DFT results

1. LaScZn$_{2}$ (#123): r2SCAN convex hull distance ΔE$_{hull}$ 26 meV atom⁻¹, cohesive energy E$_{c}$ 3.07 eV/atom, total DOS at the Fermi energy 0.80 per eV per atom, bare electronic specific heat coefficient γ 7.52 mJ/(mol K²), crystallographic density D$_{x}$ 5.90 g/cm³
2. Cr3Ge (Fm-3m), -1% biaxial strain in the (111) plane: PBEsol+DMFT linear specific heat coefficient γ 15.500 mJ/(mol K²)